Calculated properties

[r2SCAN+rVV10] KErCl4 (space group C2/c) (remark: 4f levels left out): energy above hull = 54 meV/atom, density = 3.03 g/cm³
[DFT-HSE06] Ba5V5O14 (space group P-3m1), +1.5% biaxial strain in the (0001) plane (remark: doubtful): net moment = 0.2 μB per atom